Simulation summary

Q: What does HSE06 give for In2SnSe3 (P3m1, #156)?
A: The computed band gap is 0.81 eV.

Task: estimate the HSE06 result for Sr2Ru3O8 (C2/m, #12).
Answer: computed band gap 1.90 eV

Q: What does PBEsol give for TiNb (Pmmn, #59)?
A: The computed band gap is 0.00 eV.

Task: estimate the HSEsol result for Rb2ZrCl6 (R-3, #148) (+2.4% (11-20) biaxial strain).
Answer: computed band gap 4.77 eV

Task: estimate the HSE06 result for K6IrF12 (R-3, #148).
Answer: computed band gap 0.00 eV

Task: estimate the r2SCAN result for K3GdTe2O9 (P63/mmc).
Answer: computed band gap 3.41 eV

Q: What does PBEsol give for LiK2BiF6 (R-3, #148)?
A: The computed band gap is 4.73 eV.

Task: estimate the HSE06 result for KTl2AsBr6 (R-3, #148).
Answer: computed band gap 3.62 eV

Task: estimate the B3PW91 result for CdHgSe2 (Cm, #8) (-1.5% (001) biaxial strain).
Answer: computed band gap 0.89 eV

Q: What does PBEsol give for Ba2Ca2SiGeTe8 (Pm)?
A: The computed band gap is 0.27 eV.

Task: estimate the DD-RSH-CAM result for ScGa2AlN4 (Amm2) (-0.75% uniaxial strain along [100]).
Answer: computed band gap 4.02 eV

Q: What does mTASK give for Ba2TlVO6 (R-3, #148)?
A: The computed band gap is 1.81 eV.